{"compound": "Rb2KFeF6", "space_group": "#225", "system": "(1 0 0)-oriented surface, terminated by KFeF4 over F and, on the other side, terminated by F over 2 Rb", "method": "r²SCAN+U", "mean E_surf [J/m2]": 0.42, "energy of occupied surface states above the valence band maximum [eV]": 0.58, "energy of the lowest unoccupied surface state below the CBM [eV]": 0.33, "azimuthally averaged mean surface stress (tensile > 0) [N/m]": 0.5}
{"compound": "GaAlTe3", "space_group": "#9", "system": "(1 1 0)-oriented surface, terminated by Te over Ga and, on the other side, terminated by Te over Te and Ga", "method": "r²SCAN+rVV10", "mean E_surf [J/m2]": 0.61, "azimuthally averaged mean surface stress (tensile > 0) [N/m]": 0.2}
{"compound": "YbNi4Cd", "space_group": "#216", "system": "(1 1 1)-oriented surface, terminated by Cd over Ni and, on the other side, terminated by 3 Ni over Yb", "method": "r²SCAN", "mean E_surf [J/m2]": 1.79, "azimuthally averaged mean surface stress (tensile > 0) [N/m]": 0.9}
{"compound": "ScFe6Ge6", "space_group": "#191", "system": "(10-10)-oriented surface, terminated by 2 Ge over 4 Fe and, on the other side, terminated by ScFe2Ge2 over 2 Ge", "method": "r²SCAN", "mean E_surf [J/m2]": 1.38, "azimuthally averaged mean surface stress (tensile > 0) [N/m]": 1.2}
{"compound": "Hf2NbC3", "space_group": "#164", "system": "(10-11)-oriented surface, terminated by Hf over C and Hf and, on the other side, terminated by C over Nb", "method": "r²SCAN", "mean E_surf [J/m2]": 2.84, "azimuthally averaged mean surface stress (tensile > 0) [N/m]": 1.3}
{"compound": "Ag2NiGaF7", "space_group": "Imma", "system": "(001) surface, ending in 4 F over Ag2Ga2 and, on the other side, ending in F over 2 F", "method": "r²SCAN+U", "mean E_surf [J/m2]": 0.71, "energy of occupied surface states above the valence band maximum [eV]": 1.19, "azimuthally averaged mean surface stress (tensile > 0) [N/m]": 0.4}
{"compound": "NbCrSi", "space_group": "#189", "system": "(0001)-oriented surface, terminated by Nb3Si over Cr3Si2 and, on the other side, terminated by Cr3Si2 over Nb3Si", "method": "r²SCAN", "mean E_surf [J/m2]": 2.47, "azimuthally averaged mean surface stress (tensile > 0) [N/m]": 1.1}
{"compound": "La2MgTe4", "space_group": "I-42d", "system": "(110) surface, ending in half a plane of Mg over LaTe", "method": "r²SCAN+rVV10", "mean E_surf [J/m2]": 0.54, "azimuthally averaged mean surface stress (tensile > 0) [N/m]": -0.6}